First-principles data

MACE-MPA-0 (machine-learned potential) gives the Cr-Mn-Al compound CrMnAl (I4mm) a conventional cell volume (Z = 2) of 73.10 Å³.
GGA-PBE predicts that δ-TiH2 (Fm-3m) has a cell volume V (Z = 4) of 86.49 Å³.
r²SCAN predicts that LuSc2RhC4 (lutetium scandium rhodium carbide) (C2/m) has a volume of the conventional unit cell (Z = 4) of 385.0 Å³.
MS2 predicts that rock-salt KCl (Fm-3m) has a cell volume V of 249.0 Å³ and a number of formula units Z of 4.
r²SCAN gives Pt3NiGeSi3 (Pm) a unit-cell volume of 117.4 Å³ and a number of atoms in the cell of 8.
r²SCAN gives Sc2GaN (scandium gallium nitride) (P63/mmc) a volume of the unit cell (Z = 2) of 125.8 Å³.
r2SCAN+rVV10 gives LaYTe4S2 (Amm2) a cell volume V of 443.4 Å³ and a number of formula units Z of 2.
GGA-PBEsol predicts that InGaP2 (P3m1) has a unit cell volume of 90.73 Å³, a number of formula units Z of 1 and a volume per atom of 22.68 Å³.
GGA-PBEsol gives the Sm-Y compound SmY (P4/mmm) a unit cell volume of 63.79 Å³, a number of atoms in the cell of 2 and a volume per atom of 31.89 Å³.
r²SCAN gives InNbO4 (indium niobium oxide) (C2/m) a unit cell volume of 342.9 Å³ and a number of formula units Z of 4.
rVV10 predicts that SnTaS3Se (P3m1) has a volume of the conventional unit cell (Z = 1) of 135.7 Å³.
r²SCAN predicts that Li7NbN4 (lithium niobium nitride) (P42/nmc) has a unit cell volume of 236.4 Å³, a number of formula units Z of 2 and a volume per atom of 9.850 Å³.
HSE06 gives Rh3CuAl4 (P4/mmm) a unit cell volume of 105.0 Å³ and a number of atoms in the cell of 8.
r²SCAN predicts that La2TiN2Se2 (I4/mmm) has a unit cell volume (Z = 2) of 264.0 Å³.
Stillinger-Weber (force field) predicts that Cd2Zn3S3Se2 (R3m) has a unit-cell volume (hexagonal axes) of 687.6 Å³ and a number of formula units Z of 3.
r²SCAN gives the Ni-Co-Al compound Ni2Co4Al3 (P-3m1) a unit-cell volume of 104.1 Å³ and a number of formula units Z of 1.
r²SCAN predicts that Sc2Ti11Mo8Pt3B24 (Pmmm) has a unit cell volume of 501.1 Å³ and a number of formula units Z of 1.
r2SCAN+D4 gives Li2ZrCl6 (lithium zirconium chloride) (R-3) a unit-cell volume (hexagonal axes) of 617.5 Å³ and a number of formula units Z of 3.
r²SCAN gives CaScPt (Pnma) a conventional cell volume of 279.1 Å³, a number of formula units Z of 4 and a volume per atom of 23.26 Å³.
r2SCAN+rVV10 gives Cs2BeVS4 (cesium beryllium vanadium sulfide) (Fddd) a unit cell volume of 1822 Å³, a number of formula units Z of 8 and a volume per atom of 28.47 Å³.
GGA-PBEsol predicts that Sr4SbBiO (I4mm) has a unit-cell volume of 427.2 Å³ and a number of formula units Z of 2.
GGA-PBEsol predicts that the Ta-Cr-Fe compound Ta2Cr3Fe (P63/mmc) has a volume of the conventional unit cell of 157.4 Å³ and a number of formula units Z of 2.
GGA-PBEsol gives Ga3B4As4Sb3 (R3m) a unit cell volume (hexagonal axes, 42 atoms) of 787.5 Å³.
r²SCAN gives In(SeO3)F (P-1) a unit cell volume (Z = 2) of 171.7 Å³.
r²SCAN gives Lu2CdSe4 (lutetium cadmium selenide) (Fd-3m) a volume of the conventional unit cell (Z = 8) of 1543 Å³.
r²SCAN gives the La-Sc-Mg compound La3ScMg2 (Cmmm) a unit cell volume of 757.7 Å³, a number of atoms in the cell of 24 and a volume per atom of 31.57 Å³.
r²SCAN predicts that Ti5Si (titanium silicide) (R32) has a unit cell volume (hexagonal axes) of 291.1 Å³ and a number of atoms in the cell of 18.
BEEF-vdW gives Sr2ZnO3 (strontium zinc oxide) (Immm) a unit cell volume (12 atoms) of 188.3 Å³.
rVV10+U gives Yb2BiTe (ytterbium bismuth telluride) (R-3m) (remark: doubtful: it relaxed to a cell whose proportions differ from the given one's by over 8%) a unit-cell volume (hexagonal axes) of 400.8 Å³ and a number of formula units Z of 3.
PET-MAD-S 1.6 (machine-learned potential) gives B2AsSb (R3m) a unit-cell volume (hexagonal axes, 24 atoms) of 381.4 Å³.
r²SCAN gives V5Ru6Si (Cmmm) a unit-cell volume of 315.1 Å³ and a number of atoms in the cell of 24.
HSE06 predicts that TlHgF3 (thallium mercury fluoride) (Pm-3m) has a unit cell volume (Z = 1) of 94.90 Å³.